Computed values

- Mn23B2C4 [No. 44]: r²SCAN mean atomic volume 10.8 Å³/atom
- Cd2Sn2SiO8 [C2/m], at 10 GPa: GGA-PBEsol mean atomic volume 11.1 Å³/atom
- MgCu2SiSeTe3 [Cm]: PET-MAD-S 1.6 (machine-learned potential) mean atomic volume 26.2 Å³/atom
- LaTi0.25Ga0.75O3 [No. 62], random-alloy phase: r²SCAN+U mean atomic volume 12.0 Å³/atom